[DFT-PBEsol] Au4SnSb in P4mm: volume of the conventional unit cell (Z = 1) = 121.6 Å³
[DFT-r2SCAN] W9PbAs2 in P4/mmm: cell volume (Z = 1) = 206.2 Å³
[DFT-r2SCAN] TbZn12 in I4/mmm: volume of the unit cell (26 atoms) = 392.3 Å³, volume per atom = 15.09 Å³
[rVV10] TiSe3 in P21/m: cell volume = 179.8 Å³, number of atoms in the cell = 8
[PBEsol+D3(BJ)] InSbS3 in Cmc21: unit cell volume (20 atoms) = 442.9 Å³
[DFT (LDA)] WRh in P4/mmm: volume of the conventional unit cell (Z = 1) = 28.37 Å³
[PET-OMAD-S+D3(BJ) (machine-learned potential)] α-P4S5: unit cell volume (18 atoms) = 365.7 Å³
[Stillinger-Weber (force field)] CdS in R3m: unit-cell volume (hexagonal axes, Z = 21) = 1043 Å³